Simulation summary

We ran DFT-PBEsol on NbMnNi2 (space group I4/mmm) (on the lattice of MoMnNi2) and found that its elastic tensor component C12 is 250.1 GPa, its elastic tensor component C13 is 193.1 GPa, its elastic tensor component C33 is 404.3 GPa, its elastic tensor component C44 is 150.4 GPa, its largest local magnetic moment (spin contribution) is 1.853 μB and its Voigt-Reuss-Hill Poisson ratio ν_VRH is 0.317. When cubic Cd₃V (space group Pm3̄m, cubic) is calculated with DFT-r2SCAN, the elastic tensor component C12 is 63.82 GPa, the elastic tensor component C44 is 40.52 GPa, the largest local magnetic moment (spin contribution) is 2.708 μB, the Voigt-Reuss-Hill Poisson ratio ν_VRH is 0.342, the polycrystalline longitudinal elastic wave velocity vl is 3.611 km s⁻¹ and the transverse acoustic velocity vT in polycrystalline form is 1.770 km s⁻¹. When cubic CoRhMnGe (space group F4̄3m, cubic) is calculated with DFT-PBEsol, the elastic tensor component C12 is 185.8 GPa, the elastic tensor component C44 is 109.9 GPa, the largest local magnetic moment (spin contribution) is 3.324 μB, the E_MAE (easy axis > 0) is 0.000 meV atom⁻¹, the magnetocrystalline anisotropy energy per unit volume (positive values favor an easy axis) is 0.000 MJ/m³ and the local orbital moment on the most magnetic species is 0.022 μB. We ran DFT-r2SCAN on Co2GaGe (space group Fm-3m) (on the lattice of Co2AlGe) and found that its elastic tensor component C12 is 159.2 GPa, its elastic tensor component C44 is 64.85 GPa, its largest local magnetic moment (spin contribution) is 0.768 μB, its Voigt-Reuss-Hill Poisson ratio ν_VRH is 0.354, its polycrystalline longitudinal elastic wave velocity vl is 5.595 km s⁻¹ and its transverse acoustic velocity vT in polycrystalline form is 2.663 km s⁻¹.